Computed values

When Rb2CdPu3O12 (space group P-1, no. 2) is calculated with r2SCAN+U, the cell volume per atom is 18.1 Å3/atom.
When TaV15Si8O56 (space group R3) is calculated with r²SCAN, the cell volume per atom is 13.6 Å3/atom.